crystal & space group & system & functional & remark & result \\
\hline
Ti2AgS4 & C2/m & - & r²SCAN & - & density 4.12 g/cm³ \\
Gd2MoO12Se3 & P-1 & - & r²SCAN & - & energy of formation -2.04 eV per atom \\
BiTeF & P3m1 & - & rVV10 & doubtful & mean electron mass 0.17 electron masses \\
Ca4Pd4ZnHg & C2/m & - & GGA-PBEsol & - & energy of formation -0.67 eV per atom \\
Na2UI6 & R-3 & - & r2SCAN+rVV10 & - & hole mass (in the ab plane) 18 m_e; hole mass (along c) 6.0 m_e \\
SrBa2As2 & P-3m1 & - & r2SCAN+rVV10 & - & hole mass (in the ab plane) 2.3 m_e; hole mass (along c) 0.22 m_e \\
ZnCdS2 & P-4m2 & - & r2SCAN shifted to the HSE06 gap & - & calculated onset above band gap 0.04 eV; onset of direct absorption at 10 per μm 3.80 eV; direct absorption at 589 nm 0.00 per μm; efficiency of an ideal solar cell 0.5 μm thick by direct absorption 10.6 % \\
AgCuHgSiSe4 & I-4 & holes & r2SCAN with spin–orbit coupling & The undoped crystal's own electrons and holes change the coefficient by 10 μV/K or more up to 10¹⁸ per cm³ at 300 K, up to 10¹⁹ at 600 K and up to 10²⁰ at 900 K, and the second set's often at heavier doping and lower temperature too. Those values, of which some even have their sign reversed, hang on the gap, and on giving electrons and holes the same relaxation time. r2SCAN usually makes a gap too narrow. HSE06 gives these bands a gap of 0.80 eV & Seebeck coefficient at 600 K (doping 1e+18 per cm³) -95 μV/K; Seebeck coefficient at 600 K (doping 1e+19 per cm³) 132 μV/K; Seebeck coefficient at 600 K (doping 1e+20 per cm³) 312 μV/K; Seebeck coefficient at 600 K (doping 1e+21 per cm³) 158 μV/K \\